Computed values

When ScAg2In (Fm-3m) is calculated with r2SCAN meta-GGA, the DOS at the Fermi level is 0.38 per eV per atom.
We ran r2SCAN meta-GGA on ZnIr2Sc3 (P4/mmm, No. 123) and found that its DOS at the Fermi level is 0.28 per eV per atom.
We ran r2SCAN meta-GGA on NbNiSb (Pnma) and found that its DOS at the Fermi level is 0.12 per eV per atom.
When fluorite-type LaH2 (Fm-3m, No. 225) is calculated with r2SCAN meta-GGA, the DOS at the Fermi level is 0.30 per eV per atom.
We ran r2SCAN meta-GGA on Ti3Eu4LiO12 (P-1, No. 2) and found that its DOS at the Fermi level is 0.69 per eV per atom.
We ran r2SCAN meta-GGA on Ba2Pt9Ga16 (Immm) and found that its DOS at the Fermi level is 0.36 per eV per atom.
When ZnAuCoNb (P4mm, No. 99) is calculated with r2SCAN meta-GGA, the DOS at the Fermi level is 0.40 per eV per atom.
When Sn2Pd2Mg2La (R-3m, No. 166) is calculated with r2SCAN meta-GGA, the DOS at the Fermi level is 0.45 per eV per atom.
When Pt3Pd4Cr2 (C2/m, No. 12) is calculated with r2SCAN meta-GGA, the DOS at the Fermi level is 1.13 per eV per atom.
When La6Cu2Au (Immm) is calculated with r2SCAN meta-GGA, the DOS at the Fermi level is 1.01 per eV per atom.
We ran r2SCAN meta-GGA on MoTa2Ti3 (P-1, No. 2) and found that its DOS at the Fermi level is 1.28 per eV per atom.
We ran r2SCAN+rVV10 on ZnY3Te (C2/m, No. 12) and found that its DOS at the Fermi level is 0.54 per eV per atom.